* BaSr2MgSi2O8 in P-3m1, Ba vacancy (V_Ba): DD-RSH-CAM (remark: further charges may be stable) transition level above valence band (-1/-2) 2.33 eV, transition level below conduction band (-1/-2) 6.22 eV
* AgInTe0.2S1.8 in I-42d, random alloy: HSE computed band gap with spin-orbit coupling 1.29 eV, computed gap bowing 1.33 eV, bowing with spin-orbit coupling 1.21 eV
* RbCuFe2Br8 in C2/m: r2SCAN+U+rVV10 nearest neighbours (Fe–Br) 2.35 Å, nearest neighbours (Cu–Br) 2.52 Å, nearest neighbours (Rb–Br) 3.45 Å
* KNa2Sb in Fm-3m: AM05 volume 29.1 Å³/atom